Ag2InGaTe4 (space group I-4), Mg on Ga's site, in the growth that favours it most | r2SCAN+rVV10 with HSE06 band edges | ΔE_f(q = 0) with the Fermi energy at the VBM 0.77 eV | ΔE_f(q = -1) with the Fermi energy at the VBM 0.81 eV
Cu2 Rb2 S4 Ti1 (space group #132), Nb substituting for Ti (Nb_Ti), under the most favorable growth conditions for the defect | r2SCAN with HSE06 band edges (remark: further charges may be stable) | ΔE_f(q = +1) with the Fermi energy at the VBM -0.72 eV